Simulation summary

r2SCAN+U run on monoclinic Mn₂VO₄ (Cm, monoclinic) finished: calculated band gap E_g = 0.28 eV
r2SCAN run on Ni3Zn2B (C2/m) finished: modulus of rigidity = 72.3 GPa, Young's modulus = 192 GPa, Poisson coefficient = 0.33, calculated density = 8.46 g cm⁻³, inverse volume compressibility = 183 GPa, universal elastic anisotropy (A_U) = 0.34
r2SCAN+rVV10 with HSE06 band edges run on monoclinic Ba₃SnP₃ (P2₁/c, monoclinic), Ge(P) defect, lattice site 4e (0.34, 0.03, 0.08), growth environment where the defect forms most readily (remark: further charges may be stable) finished: formation energy at the VBM for charge state -1 = 1.59 eV
PET-OMAD-S (machine-learned potential) run on hexagonal CuZnIn₂ (P6₃/mmc, hexagonal) finished: lowest zone-center optical phonon frequency (negative if imaginary) = -67.56 cm⁻¹
HSE06 run on BaGeMoO5 (C2/c) finished: calculated minimum direct band gap = 1.23 eV
r2SCAN run on orthorhombic BaPd₂Si (Pnma, orthorhombic) finished: reflectance at a wavelength of 450 nm = 38 %, reflectance at a wavelength of 550 nm = 45 %, reflectance at a wavelength of 633 nm = 52 %, reflectance at a wavelength of 650 nm = 53 %
r2SCAN+rVV10 run on Na3Ce3PaS8 (R-3m) finished: Ce-projected spin moment magnitude from a calculation with spin-orbit coupling = 0.99 Bohr magnetons, Pa-projected spin moment magnitude from a calculation with spin-orbit coupling = 0.77 Bohr magnetons, net spin magnetic moment including spin–orbit interaction = 3.90 μB per formula unit
r2SCAN run on monoclinic La₈Y₂Mg (C2/m, monoclinic) finished: 5d orbital population per La atom (occupied states) = 2.4, mean energy of the filled lanthanum 5d states measured from the Fermi level = -0.90 eV, 4f orbital population per La atom (occupied states) = 0.1, mean energy of the filled lanthanum 4f states measured from the Fermi level = -0.53 eV, 4d orbital population per Y atom (occupied states) = 1.8, mean energy of the filled yttrium 4d states measured from the Fermi level = -0.83 eV
r2SCAN run on Ti₂AlC MAX phase finished: S11 + S12 at 0 K = 2.82 1/TPa, elastic compliance S13 at 0 K = -0.60 1/TPa, elastic compliance S33 at 0 K = 3.74 1/TPa
r2SCAN run on monoclinic Sr₂LuBiO₆ (P2₁/c, monoclinic) finished: magnitude of the Lu quadrupole coupling constant = 219 MHz, position of the highest-frequency peak in the lutetium NQR spectrum = 45.8 MHz, V_zz at the Bi nucleus = 3.14 ×10²¹ V/m², (V_xx − V_yy)/V_zz at the Bi site = 0.81, magnitude of the Bi quadrupole coupling constant = 32.0 MHz, position of the highest-frequency peak in the bismuth NQR spectrum = 5.04 MHz
r2SCAN run on tetragonal TlAuGeTe₃ (P4/mcc, tetragonal), (100) face finished: surface energy σ = 0.15 J m⁻²
r2SCAN shifted to the HSE06 gap run on CaAl2O(BO3)2 (R32) finished: ordinary refractive index at 589 nm = 1.56, refractive index n_c at 589 nm = 1.51
rVV10 run on triclinic C₂₀H₁₀F₈O₄ (P1̄, triclinic) (remark: doubtful) finished: directionally averaged hole effective mass (harmonic mean) = 3.075 m0
r2SCAN run on monoclinic Au₄AlGe (C2/c, monoclinic) finished: ε_2^inter(3 eV) = 9.4, ε_2^inter(5 eV) = 5.1
r2SCAN run on orthorhombic CaFe₂Ga (Pmma, orthorhombic) finished: magnetic moment on the calcium atom = -0.09 Bohr magnetons, magnetic moment on the gallium atom = -0.09 Bohr magnetons
r2SCAN run on orthorhombic Ca₂AlGe₃ (Pnma, orthorhombic) finished: B_0 = 54 GPa